Simulation summary

We ran r2SCAN on rhombohedral RuRh2Pd in R-3m and found that its plasma frequency is 7.64 eV, its rms Fermi velocity is 5.81 ×10⁵ m/s, its resistivity times mean free path is 5.11 ×10⁻¹⁶ Ω m², its lowest plasma frequency is 6.01 eV, its highest plasma frequency is 8.33 eV and its resistivity times mean free path along best axis is 4.21 ×10⁻¹⁶ Ω m². We ran r2SCAN on monoclinic SrCaPd in P21/c and found that its plasma frequency is 2.57 eV, its rms Fermi velocity is 4.07 ×10⁵ m/s, its resistivity times mean free path is 32.7 ×10⁻¹⁶ Ω m², its lowest plasma frequency is 2.45 eV, its highest plasma frequency is 2.66 eV and its resistivity times mean free path along best axis is 30.4 ×10⁻¹⁶ Ω m². When ScHfZnAl in P4mm is calculated with r2SCAN, the plasma frequency is 2.48 eV, the rms Fermi velocity is 3.45 ×10⁵ m/s, the resistivity times mean free path is 31.0 ×10⁻¹⁶ Ω m², the lowest plasma frequency is 1.94 eV, the highest plasma frequency is 2.71 eV and the resistivity times mean free path along best axis is 27.2 ×10⁻¹⁶ Ω m². We ran r2SCAN on hexagonal Zr6CuAl2 in P-62m and found that its plasma frequency is 3.89 eV, its rms Fermi velocity is 3.54 ×10⁵ m/s, its resistivity times mean free path is 12.1 ×10⁻¹⁶ Ω m², its lowest plasma frequency is 2.40 eV, its highest plasma frequency is 5.83 eV and its resistivity times mean free path along best axis is 5.83 ×10⁻¹⁶ Ω m². We ran r2SCAN on YRuSn2 in Cmcm and found that its plasma frequency is 3.44 eV, its rms Fermi velocity is 5.11 ×10⁵ m/s, its resistivity times mean free path is 22.5 ×10⁻¹⁶ Ω m², its lowest plasma frequency is 2.38 eV, its highest plasma frequency is 4.59 eV and its resistivity times mean free path along best axis is 13.5 ×10⁻¹⁶ Ω m². When CaMn3Al9 in C2/m is calculated with r2SCAN, the plasma frequency is 2.48 eV, the rms Fermi velocity is 3.12 ×10⁵ m/s, the resistivity times mean free path is 26.9 ×10⁻¹⁶ Ω m², the lowest plasma frequency is 2.31 eV, the highest plasma frequency is 2.58 eV and the resistivity times mean free path along best axis is 25.8 ×10⁻¹⁶ Ω m². We ran r2SCAN on cubic Sr4Au in Pm-3m and found that its plasma frequency is 2.89 eV, its rms Fermi velocity is 4.60 ×10⁵ m/s and its resistivity times mean free path is 30.5 ×10⁻¹⁶ Ω m². We ran r2SCAN on orthorhombic Ti7P2S2 in Imm2 and found that its plasma frequency is 2.26 eV, its rms Fermi velocity is 2.38 ×10⁵ m/s, its resistivity times mean free path is 24.1 ×10⁻¹⁶ Ω m², its lowest plasma frequency is 1.76 eV, its highest plasma frequency is 2.50 eV and its resistivity times mean free path along best axis is 20.3 ×10⁻¹⁶ Ω m². When rhombohedral V2Co3Ga2 in R-3m is calculated with r2SCAN, the plasma frequency is 3.07 eV, the rms Fermi velocity is 3.51 ×10⁵ m/s, the resistivity times mean free path is 20.2 ×10⁻¹⁶ Ω m², the lowest plasma frequency is 2.83 eV, the highest plasma frequency is 3.50 eV and the resistivity times mean free path along best axis is 16.7 ×10⁻¹⁶ Ω m². When monoclinic Mg3Ag2Al4 in C2/m is calculated with r2SCAN, the plasma frequency is 5.01 eV, the rms Fermi velocity is 7.80 ×10⁵ m/s, the resistivity times mean free path is 16.6 ×10⁻¹⁶ Ω m², the lowest plasma frequency is 4.39 eV, the highest plasma frequency is 5.62 eV and the resistivity times mean free path along best axis is 13.8 ×10⁻¹⁶ Ω m². We ran r2SCAN on orthorhombic Li2Ca7TlN2 in Cmmm and found that its plasma frequency is 3.12 eV, its rms Fermi velocity is 4.40 ×10⁵ m/s, its resistivity times mean free path is 24.2 ×10⁻¹⁶ Ω m², its lowest plasma frequency is 1.20 eV, its highest plasma frequency is 3.76 eV and its resistivity times mean free path along best axis is 16.7 ×10⁻¹⁶ Ω m². We ran r2SCAN on triclinic Ni2PtSe4 in P-1 and found that its plasma frequency is 3.25 eV, its rms Fermi velocity is 3.73 ×10⁵ m/s, its resistivity times mean free path is 18.3 ×10⁻¹⁶ Ω m², its lowest plasma frequency is 2.75 eV, its highest plasma frequency is 3.80 eV and its resistivity times mean free path along best axis is 14.1 ×10⁻¹⁶ Ω m².